Calculated properties

| Formula | Symmetry | System | Functional | Remark | Result |
|---|---|---|---|---|---|
| fergusonite LuNbO4 | C2/c | under biaxial strain of -1% in the (001) plane | PBEsol | - | volume 12 Å³ per atom |
| BaAu2Si2 | P4/nmm | - | r²SCAN | - | electrons per atom (filled shells, Ba 5p) 6.0; band centre from the Fermi level (filled shells, Ba 5p) -13.20 eV; electrons per atom (filled shells, Au 5d) 9.6; band centre from the Fermi level (filled shells, Au 5d) -5.27 eV; electrons per atom (filled shells, Si 3p) 3.2; band centre from the Fermi level (filled shells, Si 3p) -3.17 eV |
| LaIrC2 | Cc | - | r²SCAN | - | permittivity at 633 nm (ε1) 14; permittivity at 633 nm (ε2) 19 |
| SrGa4S7 | Pmn21 | - | r²SCAN | without LO-TO splitting | top optical phonon 423 cm⁻¹ |
| CsGaBr4 | Pnma | - | r2SCAN+rVV10 | - | electron mass (along b) 0.37 m_e; electron mass (along c) 0.62 m_e; electron mass (along a) 1.5 m_e |
| GaGeP | P3m1 | - | HSE06 | - | lowest optical phonon at the zone centre (negative if imaginary) 67.11 cm⁻¹ |
| AlBiS | Cmc21 | - | vdW-DF2 | doubtful: it includes the strain energy of another functional's geometry | energy of formation -0.8 eV per atom |
| amorphous Se0.66Ge0.28Sn0.06 | - | - | r2SCAN with HSE06's shift | a learned potential made the glass | refractive index at 1550 nm 2.562 |
| CsCdP | P63/mmc | - | HSE06 | - | energy of formation -0.4 eV per atom |
| Y4SiPTeSe | Imma | C2/m-type order, 100% pairs of dissimilar atoms | HSE06 | doubtful: it includes the strain energy of another functional's geometry | energy of formation -1.6 eV per atom |
| R-3 ZnGeO3(0001) on F-43m InP(111)B | - | - | r2SCAN+rVV10 | - | work of separation 1.25 J/m²; shortest distance across 2.06 Å; interface dipole 0.294 eV |
| TiPtAl | P63/mmc | - | HISS | - | lowest optical phonon at the zone centre (negative if imaginary) 90.21 cm⁻¹ |